The (001) face of Ni4TiP2 (space group P42/mnm) (3.5 Å thick layer) was studied in HISS, where its mean density of states in a window of roughly ±0.2 eV centred on EF equals 0.599 states/eV per atom. PbBrI (space group R-3m) (at 2 GPa) was studied in SevenNet-0+D3(BJ) (machine-learned potential), where its lowest Γ-point phonon frequency excluding acoustic modes (imaginary reported as negative) equals 21.40 cm-1. Within r²SCAN, SnAu2Pd9 (space group P4/mmm) is found to have an unscreened plasma frequency of 3.89 eV, a root-mean-square Fermi velocity of 3.32 ×10⁵ m/s, a ρλ of 13.4 ×10⁻¹⁶ Ω m², a minimum plasma frequency of 3.44 eV, an ωp,max of 4.09 eV and a resistivity × MFP along the best axis of 12.9 ×10⁻¹⁶ Ω m². Within r²SCAN, GaCuZr (space group P63/mmc) is found to have a per-atom electron population of the occupied Ga(4p) states of 2.7 and a barycentre of the filled part of the Ga 4p band referenced to the Fermi energy of -2.45 eV.